r2SCAN meta-GGA predicts that tetragonal TaNi8 in I4/mmm has a Ta 5d electron count per atom (filled states) of 4.1, a mean energy of the filled tantalum 5d states measured from the Fermi level of -3.64 eV, a Ni 3d electron count per atom (filled states) of 8.8 and a mean energy of the filled nickel 3d states measured from the Fermi level of -2.15 eV.
r2SCAN meta-GGA gives tetragonal Nb2Pt9Ag in P4/mmm a Nb 4d electron count per atom (filled states) of 4.0, a mean energy of the filled niobium 4d states measured from the Fermi level of -4.00 eV, a Pt 5d electron count per atom (filled states) of 8.9, a mean energy of the filled platinum 5d states measured from the Fermi level of -3.70 eV, an Ag 4d electron count per atom (filled states) of 9.8 and a mean energy of the filled silver 4d states measured from the Fermi level of -4.26 eV.
r2SCAN+rVV10 gives AgReBr6 in R-3 an Ag 4d electron count per atom (filled states) of 9.8, a mean energy of the filled silver 4d states measured from the Fermi level of -2.93 eV, a Re 5d electron count per atom (filled states) of 5.2, a mean energy of the filled rhenium 5d states measured from the Fermi level of -3.39 eV, a Br 4p electron count per atom (filled states) of 5.3 and a mean energy of the filled bromine 4p states measured from the Fermi level of -2.69 eV.
r2SCAN meta-GGA gives trigonal FeNi2Pd6 in P-3 a Fe 3d electron count per atom (filled states) of 6.4, a mean energy of the filled iron 3d states measured from the Fermi level of -3.69 eV, a Ni 3d electron count per atom (filled states) of 8.7, a mean energy of the filled nickel 3d states measured from the Fermi level of -2.31 eV, a Pd 4d electron count per atom (filled states) of 9.3 and a mean energy of the filled palladium 4d states measured from the Fermi level of -2.90 eV.
r2SCAN meta-GGA gives Lu2FeB6 in Pbam a B 2p electron count per atom (filled states) of 2.5 and a mean energy of the filled boron 2p states measured from the Fermi level of -4.63 eV.
r2SCAN meta-GGA predicts that orthorhombic NbRuRhPd in Pmmm has a Pd 4d electron count per atom (filled states) of 9.1 and a mean energy of the filled palladium 4d states measured from the Fermi level of -3.97 eV.
r2SCAN meta-GGA gives monoclinic Sr3InGa in C2/m a Ga 4p electron count per atom (filled states) of 3.0 and a mean energy of the filled gallium 4p states measured from the Fermi level of -1.31 eV.
r2SCAN meta-GGA gives rhombohedral Ge3Ir2Te3 in R-3 a Te 5s electron count per atom (filled states) of 1.8, an occupied Te 5s band centre relative to the VBM of -11.88 eV, a Te 5p electron count per atom (filled states) of 4.1 and an occupied Te 5p band centre relative to the VBM of -3.58 eV.
r2SCAN meta-GGA predicts that tetragonal FeCuGe in P4/nmm has a Fe 3d electron count per atom (filled states) of 6.8, a mean energy of the filled iron 3d states measured from the Fermi level of -2.73 eV, a Cu 3d electron count per atom (filled states) of 9.7, a mean energy of the filled copper 3d states measured from the Fermi level of -3.39 eV, a Ge 4s electron count per atom (filled states) of 1.6 and a mean energy of the filled germanium 4s states measured from the Fermi level of -8.89 eV.
r2SCAN meta-GGA gives tetragonal NdRhIn5 in P4/mmm a Nd 5d electron count per atom (filled states) of 2.6, a mean energy of the filled neodymium 5d states measured from the Fermi level of -2.40 eV, a Rh 4d electron count per atom (filled states) of 8.5, a mean energy of the filled rhodium 4d states measured from the Fermi level of -2.53 eV, an In 5s electron count per atom (filled states) of 1.1 and a mean energy of the filled indium 5s states measured from the Fermi level of -5.83 eV.
r2SCAN meta-GGA predicts that rhombohedral SrAg4P2 in R-3m has an Ag 4d electron count per atom (filled states) of 9.9, a mean energy of the filled silver 4d states measured from the Fermi level of -5.11 eV, a P 3p electron count per atom (filled states) of 4.4 and a mean energy of the filled phosphorus 3p states measured from the Fermi level of -3.11 eV.
r2SCAN+U+rVV10 predicts that monoclinic CsAgVBr6 in C2 has a Br 4p electron count per atom (filled states) of 5.5 and an occupied Br 4p band centre relative to the VBM of -2.09 eV.
r2SCAN+U predicts that monoclinic BiFeO3 in Pm has a Bi 6s electron count per atom (filled states) of 1.8, an occupied Bi 6s band centre relative to the VBM of -8.42 eV, a Bi 6p electron count per atom (filled states) of 1.4, an occupied Bi 6p band centre relative to the VBM of -3.49 eV, a Fe 3d electron count per atom (filled states) of 5.7 and an occupied Fe 3d band centre relative to the VBM of -5.27 eV.
r2SCAN meta-GGA gives low kalsilite (KAlSiO4) a K 3p electron count per atom (filled states) of 6.0, an occupied K 3p band centre relative to the VBM of -11.35 eV, an Al 3p electron count per atom (filled states) of 0.7, an occupied Al 3p band centre relative to the VBM of -3.57 eV, a Si 3p electron count per atom (filled states) of 0.9 and an occupied Si 3p band centre relative to the VBM of -3.99 eV.
r2SCAN meta-GGA gives rhombohedral LiSr4Tl3 in R-3m a Tl 6s electron count per atom (filled states) of 1.7, a mean energy of the filled thallium 6s states measured from the Fermi level of -6.44 eV, a Tl 6p electron count per atom (filled states) of 2.9 and a mean energy of the filled thallium 6p states measured from the Fermi level of -1.10 eV.
r2SCAN+rVV10 gives monoclinic C8H10FN3O5 in P21 a C 2p electron count per atom (filled states) of 2.4, an occupied C 2p band centre relative to the VBM of -5.51 eV, a H 1s electron count per atom (filled states) of 0.6, an occupied H 1s band centre relative to the VBM of -5.47 eV, an O 2p electron count per atom (filled states) of 4.7 and an occupied O 2p band centre relative to the VBM of -3.20 eV.